r2SCAN meta-GGA run on Ba2SrAl2Sn2 [Immm] finished: stiffness matrix element C44 = 15.3 GPa, stiffness matrix element C55 = 17.3 GPa, stiffness matrix element C66 = 29.1 GPa
r2SCAN meta-GGA run on intermetallic Sr2NiZn2 [C2/m] finished: stiffness matrix element C44 = 15.4 GPa, stiffness matrix element C55 = 13.6 GPa, stiffness matrix element C66 = 15.2 GPa, stiffness matrix element C15 = -5.0 GPa, stiffness matrix element C25 = -3.7 GPa, stiffness matrix element C35 = -5.8 GPa
r2SCAN meta-GGA run on Ti3Pd2Cu [Cmmm] finished: stiffness matrix element C11 = 181 GPa, stiffness matrix element C12 = 128 GPa, stiffness matrix element C13 = 134 GPa, stiffness matrix element C22 = 183 GPa, stiffness matrix element C23 = 133 GPa, stiffness matrix element C33 = 223 GPa
r2SCAN meta-GGA run on platinum palladium germanide Pt2PdGe [C2/m] finished: stiffness matrix element C44 = 61.0 GPa, stiffness matrix element C55 = 82.4 GPa, stiffness matrix element C66 = 47.3 GPa, stiffness matrix element C15 = -18.9 GPa, stiffness matrix element C25 = -8.0 GPa, stiffness matrix element C35 = -10.0 GPa
r2SCAN meta-GGA run on half-Heusler IrHfAs [F-43m] finished: stiffness matrix element C11 = 245 GPa, stiffness matrix element C12 = 140 GPa, stiffness matrix element C44 = 76.3 GPa
r2SCAN meta-GGA run on Mg8AgAu2 [Immm] finished: stiffness matrix element C44 = 47.5 GPa, stiffness matrix element C55 = 34.7 GPa, stiffness matrix element C66 = 45.1 GPa
r2SCAN meta-GGA run on LuTa3O9 [P21/m] finished: stiffness matrix element C46 = -5.8 GPa
r2SCAN meta-GGA run on intermetallic ErNiGa [Pnma] finished: stiffness matrix element C44 = 46.3 GPa, stiffness matrix element C55 = 14.5 GPa, stiffness matrix element C66 = 31.2 GPa
r2SCAN+rVV10 run on C2H6N8O5 [P-1] finished: stiffness matrix element C24 = -6.5 GPa, stiffness matrix element C25 = 4.2 GPa, stiffness matrix element C26 = 2.3 GPa, stiffness matrix element C34 = -3.8 GPa, stiffness matrix element C35 = 4.2 GPa, stiffness matrix element C36 = 1.4 GPa
r2SCAN meta-GGA run on intermetallic La2ScNi9 [R-3m] finished: stiffness matrix element C11 = 204 GPa, stiffness matrix element C12 = 119 GPa, stiffness matrix element C13 = 87.6 GPa, stiffness matrix element C33 = 191 GPa, stiffness matrix element C44 = 45.7 GPa, stiffness matrix element C14 = 5.4 GPa
r2SCAN+rVV10 run on ZnCu2GeTe3S [Cm] finished: stiffness matrix element C11 = 103 GPa, stiffness matrix element C12 = 30.0 GPa, stiffness matrix element C13 = 51.8 GPa, stiffness matrix element C22 = 110 GPa, stiffness matrix element C23 = 51.0 GPa, stiffness matrix element C33 = 86.4 GPa
r2SCAN+rVV10 run on cobalt scandium bromide CoSc6Br10 [P-1] finished: stiffness matrix element C44 = 18.7 GPa, stiffness matrix element C55 = 17.9 GPa, stiffness matrix element C66 = 18.8 GPa, stiffness matrix element C14 = 0.1 GPa, stiffness matrix element C15 = -1.3 GPa, stiffness matrix element C16 = -2.1 GPa
r2SCAN meta-GGA run on titanium gallium antimonide Ti5GaSb2 [I4/mcm] finished: stiffness matrix element C11 = 245 GPa, stiffness matrix element C12 = 96.4 GPa, stiffness matrix element C13 = 65.0 GPa, stiffness matrix element C33 = 214 GPa, stiffness matrix element C44 = 61.9 GPa, stiffness matrix element C66 = 88.0 GPa
r2SCAN meta-GGA run on magnesium tin silicide Mg8Sn2Si [C2/m] finished: stiffness matrix element C46 = 0.3 GPa
r2SCAN+rVV10 run on C6H10Cu4I4N8S2 [P-1] finished: stiffness matrix element C44 = 11.5 GPa, stiffness matrix element C55 = 11.5 GPa, stiffness matrix element C66 = 7.2 GPa, stiffness matrix element C14 = -2.1 GPa, stiffness matrix element C15 = 3.9 GPa, stiffness matrix element C16 = 1.7 GPa
r2SCAN meta-GGA run on Ti2CoSi2 [C2/m] finished: stiffness matrix element C11 = 294 GPa, stiffness matrix element C12 = 142 GPa, stiffness matrix element C13 = 83.2 GPa, stiffness matrix element C22 = 253 GPa, stiffness matrix element C23 = 95.7 GPa, stiffness matrix element C33 = 321 GPa
r2SCAN meta-GGA run on intermetallic PdAg6Au [P4/mmm] finished: stiffness matrix element C11 = 146 GPa, stiffness matrix element C12 = 103 GPa, stiffness matrix element C13 = 104 GPa, stiffness matrix element C33 = 146 GPa, stiffness matrix element C44 = 54.4 GPa, stiffness matrix element C66 = 52.7 GPa
r2SCAN meta-GGA run on Ti5Rh6Zn [Immm] finished: stiffness matrix element C11 = 273 GPa, stiffness matrix element C12 = 176 GPa, stiffness matrix element C13 = 157 GPa, stiffness matrix element C22 = 251 GPa, stiffness matrix element C23 = 171 GPa, stiffness matrix element C33 = 278 GPa
r2SCAN meta-GGA run on BaAgAuF6 [C2] finished: stiffness matrix element C11 = 89.7 GPa, stiffness matrix element C12 = 11.0 GPa, stiffness matrix element C13 = 41.8 GPa, stiffness matrix element C22 = 50.4 GPa, stiffness matrix element C23 = 14.0 GPa, stiffness matrix element C33 = 103 GPa
r2SCAN meta-GGA run on magnesium aluminum nitride Mg3Al2N4 [C2/c] finished: stiffness matrix element C11 = 181 GPa, stiffness matrix element C12 = 123 GPa, stiffness matrix element C13 = 69.9 GPa, stiffness matrix element C22 = 287 GPa, stiffness matrix element C23 = 129 GPa, stiffness matrix element C33 = 215 GPa
r2SCAN meta-GGA run on intermetallic HfNbMoIr [F-43m] finished: stiffness matrix element C11 = 426 GPa, stiffness matrix element C12 = 130 GPa, stiffness matrix element C44 = 87.0 GPa
r2SCAN meta-GGA run on rhodium tin fluoride RhSnF6 [P-1] finished: stiffness matrix element C44 = 31.2 GPa, stiffness matrix element C55 = 40.9 GPa, stiffness matrix element C66 = 22.4 GPa, stiffness matrix element C14 = 16.9 GPa, stiffness matrix element C15 = -6.0 GPa, stiffness matrix element C16 = 3.9 GPa
r2SCAN meta-GGA run on intermetallic Sr5Mg4Ga4 [I4/m] finished: stiffness matrix element C11 = 39.2 GPa, stiffness matrix element C12 = 28.0 GPa, stiffness matrix element C13 = 24.3 GPa, stiffness matrix element C33 = 58.0 GPa, stiffness matrix element C44 = 25.4 GPa, stiffness matrix element C66 = 23.3 GPa
r2SCAN meta-GGA run on intermetallic Sc3Mg2Cu [P4/mmm] finished: stiffness matrix element C11 = 107 GPa, stiffness matrix element C12 = 26.0 GPa, stiffness matrix element C13 = 51.1 GPa, stiffness matrix element C33 = 62.6 GPa, stiffness matrix element C44 = 54.8 GPa, stiffness matrix element C66 = 29.0 GPa